## Ca5Pt2Au2 in Cmce
r²SCAN results
shortest Pt–Pt distance: 2.75 Å
closest Ca–Pt contact distance: 2.99 Å
closest Ca–Au contact distance: 3.05 Å

## C7H4N3OTl in No. 2
r2SCAN+rVV10 results
elastic stiffness C44: 12.8 GPa
elastic stiffness C55: 6.0 GPa
elastic stiffness C66: 6.3 GPa
elastic stiffness C14: 0.1 GPa
elastic stiffness C15: 1.7 GPa
elastic stiffness C16: 0.8 GPa

## La0.59Al0.22Si0.19O1.595 glass
HSE06 results
remark: a learned potential made the glass
computed band gap Eg including band-tail states: 5.307 eV

## O8 P2 W1 in No. 12, point defect C_O, Wyckoff position 8j (0.11, 0.26, 0.11), chemical potential limit giving the lowest defect formation energy
r2SCAN+rVV10 with HSE06 band edges results
remark: further charges may be stable
defect formation energy at the valence band maximum (q = +4): -4.61 eV
defect formation energy at the valence band maximum (q = +1): 2.00 eV
defect formation energy at the valence band maximum (q = 0): 4.32 eV
defect formation energy at the valence band maximum (q = -1): 7.08 eV
defect formation energy at the valence band maximum (q = -2): 11.18 eV

## CrNi5Ir2 intermetallic in No. 55
r²SCAN results
total DOS at the Fermi energy calculated with SOC: 1.10 per eV per atom
binding energy per atom relative to free atoms (SOC included): 4.89 eV/atom

## barium nickel iridium oxide Ba2NiIrO6 in No. 166
r²SCAN results
average volume per atom: 13.6 Å^3/atom

## La0.9Al0.1O1.5 glass
r2SCAN+rVV10 results
remark: a learned potential made the glass
electronic dielectric constant εel: 4.17
static dielectric constant (electronic + ionic): 26.7

## NaLiBa2Cl6 in P21/c
r2SCAN+rVV10 results
electron effective mass m*: 2.70 m₀

## Cs2KCuF6 in Fm-3m
PBEsol results
computed band-gap energy: 1.14 eV

## Al2 Be1 Ca1 Gd2 O12 Si2 in No. 142
an estimate of Ce³⁺'s light (r2SCAN+U ΔSCF and a learned potential's force constants, scaled to measurement) results
estimated photon energy of 5d → 4f emission from trivalent cerium: 2.11 eV

## Ga2 N1 P1 in No. 160, uniaxial strain ∥ [1-100]: -1%
PBEsol results
remark: doubtful
EPC constant λ: 0.159
electron mean free path at 300 K: 24.63 nm

## MoS2 (0001) (P63/mmc)/ZnSnF6 (01-12) (R-3) junction
r2SCAN+rVV10 results
interfacial work of separation: 0.186 J m⁻²
shortest interatomic distance across the interface: 2.98 Å
interface dipole: -0.172 eV

## cesium rubidium titanium fluoride CsRb2TiF7 in No. 127
r²SCAN results
average Bader charge of Cs: 0.93 e
average Bader charge of Rb: 0.91 e
average Bader charge of Ti: 2.53 e
average Bader charge of F: -0.76 e

## HgZnSe2 in P-4m2, electrons
r2SCAN + spin-orbit coupling results
remark: The undoped crystal's own electrons and holes change the coefficient by 10 μV/K or more up to 10¹⁸ per cm³ at 600 K and up to 10¹⁸ at 900 K, and the second set's often at heavier doping and lower temperature too. Those values hang on the gap, and on giving electrons and holes the same relaxation time. r2SCAN usually makes a gap too narrow. HSE06 gives these bands a gap of 0.79 eV
900 K Seebeck coefficient when doped to 1e+18 carriers per cubic centimeter: -171 μV/K
900 K Seebeck coefficient when doped to 1e+19 carriers per cubic centimeter: -127 μV/K

## Y4Bi3 intermetallic in No. 220
r2SCAN+rVV10 results
E_form: -0.96 eV/atom

## G-phase Zr6Pd16Si7
r²SCAN results
mass density: 8.97 g/cm³
E_compound − E_competing phases: 99 meV atom⁻¹
E_coh per atom: 5.35 eV/atom
D(EF): 0.47 per eV per atom